First-principles data

r2SCAN run on CGe7 (space group Pmm2) finished: theoretical VBM–CBM gap = 0.00 eV
r²SCAN with HSE06 band edges run on Ba5SrO6 (space group C2/m), N on O's site, site 4i at 0.26 0 0.75 finished: zero-phonon line energy E_ZPL for capture of a hole by the defect with charge -1 = 2.23 eV, relaxation energy for hole capture in charge state -1 = 0.78 eV, mean phonon energy E_ph for capture of a hole by the -1 charge state = 33 meV, Huang–Rhys factor (lower bound) for hole capture in the -1 charge state = 23.4, classical hole capture barrier from the configuration coordinate diagram (initial charge -1) = 0.67 eV, emission peak energy for radiative hole capture in charge state -1 = 1.45 eV
r2SCAN run on Ca-Au-Zn-In compound Ca2Au2ZnIn3 (space group Cm) finished: σ_abs/V for a small spherical nanoparticle in water at λ = 400–700 nm = 14 μm²/μm³, σ_abs/V for a small spherical nanoparticle in water at λ = 700–1350 nm = 5.5 μm²/μm³
r2SCAN run on beta-Sr2SiO4 finished: volume = 14.0 Å³/atom
r2SCAN run on crystalline Re3Mo gate on Al2O3, with 7 interfacial O atoms per nm² (remark: a learned potential made the glass) finished: vacuum work function of the electrode cleaved from the insulator = 5.428 eV, unrelaxed W_ad = 1.369 J m-2
r2SCAN run on PuTcB2 (plutonium technetium boride) (space group Pnma) finished: elastic constant C11 = 278 GPa, elastic constant C12 = 116 GPa, elastic constant C13 = 115 GPa, elastic constant C22 = 364 GPa, elastic constant C23 = 145 GPa, elastic constant C33 = 322 GPa
r²SCAN with HSE06 band edges run on gittinsite (CaZrSi2O7), substitutional P impurity at the Si site finished: donor level (+/0) above E_v = 5.15 eV, donor level (+/0) below E_c = 1.45 eV, double acceptor level (-/2-) above E_v = 6.25 eV, double acceptor level (-/2-) below E_c = 0.34 eV, triple acceptor level (2-/3-) above E_v = 6.45 eV, triple acceptor level (2-/3-) below E_c = 0.14 eV
r2SCAN run on YFeSi (yttrium iron silicide) (space group P-62m) finished: total magnetic moment per atom = 0.00 μB/atom